r2SCAN gives Co2Ni5Cu [Immm, orthorhombic] an energy above hull of 109 meV/atom, a cohesive energy of 4.48 eV/atom, a states at Fermi level of 0.87 per eV per atom, an unenhanced Sommerfeld coefficient of 16.40 mJ/(mol K²) and a density of 9.10 g/cm³. r2SCAN predicts that Ba3Sr2In2 [R-3m, rhombohedral] has an energy above hull of 28 meV/atom, a cohesive energy of 2.44 eV/atom, a states at Fermi level of 0.80 per eV per atom, an unenhanced Sommerfeld coefficient of 13.23 mJ/(mol K²) and a density of 4.49 g/cm³. r2SCAN predicts that YTi2Nb [P4/mmm, tetragonal] has an energy above hull of 118 meV/atom, a cohesive energy of 4.86 eV/atom, a states at Fermi level of 1.18 per eV per atom, an unenhanced Sommerfeld coefficient of 11.12 mJ/(mol K²) and a density of 5.45 g/cm³. r2SCAN gives Ca13In14 [C2/m, monoclinic] an energy above hull of 38 meV/atom, a cohesive energy of 2.80 eV/atom, a states at Fermi level of 0.46 per eV per atom, an unenhanced Sommerfeld coefficient of 29.2 mJ/(mol K²) and a density of 4.50 g/cm³. r2SCAN gives Mg2ZrIn4Sn [I4/mmm] an energy above hull of 140 meV/atom, a cohesive energy of 2.88 eV/atom, a states at Fermi level of 0.52 per eV per atom, an unenhanced Sommerfeld coefficient of 9.68 mJ/(mol K²), a density of 6.46 g/cm³ and a formation energy with spin-orbit coupling of -0.136 eV/atom. r2SCAN predicts that Ni3PtZn4 [Pmmm, orthorhombic] has an energy above hull of 15 meV/atom, a cohesive energy of 3.53 eV/atom, a states at Fermi level of 0.27 per eV per atom, an unenhanced Sommerfeld coefficient of 5.12 mJ/(mol K²), a density of 10.68 g/cm³ and a formation energy with spin-orbit coupling of -0.332 eV/atom. r2SCAN gives Pt2AgIn [P4/mmm, tetragonal] an energy above hull of 22 meV/atom, a cohesive energy of 4.52 eV/atom, a states at Fermi level of 0.25 per eV per atom, an unenhanced Sommerfeld coefficient of 2.36 mJ/(mol K²), a density of 15.26 g/cm³ and a formation energy with spin-orbit coupling of -0.333 eV/atom. r2SCAN+rVV10 gives CsTl2CuBr5 [I4/mcm, tetragonal] an energy above hull of 21 meV/atom, a cohesive energy of 2.92 eV/atom, a states at Fermi level of 0.46 per eV per atom, an unenhanced Sommerfeld coefficient of 9.81 mJ/(mol K²), a density of 5.86 g/cm³ and a formation energy with spin-orbit coupling of -0.986 eV/atom. r2SCAN+rVV10 predicts that Sr5Zn2Bi5 [C2/m, monoclinic] has an energy above hull of 90 meV/atom, a cohesive energy of 2.95 eV/atom, a states at Fermi level of 0.28 per eV per atom, an unenhanced Sommerfeld coefficient of 7.8 mJ/(mol K²), a density of 6.81 g/cm³ and a formation energy with spin-orbit coupling of -0.780 eV/atom. r2SCAN predicts that CoIr5 [Amm2, orthorhombic] has an energy above hull of 56 meV/atom, a cohesive energy of 6.67 eV/atom, a states at Fermi level of 0.98 per eV per atom, an unenhanced Sommerfeld coefficient of 13.80 mJ/(mol K²), a density of 20.44 g/cm³ and a formation energy with spin-orbit coupling of 0.052 eV/atom. r2SCAN gives CuZnRhO4 [Imma, orthorhombic] an energy above hull of 30 meV/atom, a cohesive energy of 4.23 eV/atom, a states at Fermi level of 0.15 per eV per atom, an unenhanced Sommerfeld coefficient of 2.52 mJ/(mol K²) and a density of 6.63 g/cm³. r2SCAN predicts that Cu4Al3 [R-3] has an energy above hull of 24 meV/atom, a cohesive energy of 3.98 eV/atom, a states at Fermi level of 0.15 per eV per atom, an unenhanced Sommerfeld coefficient of 2.45 mJ/(mol K²) and a density of 6.30 g/cm³. Measurements on Cu4Al3 (ζ) find a density of 5.6 g/cm³.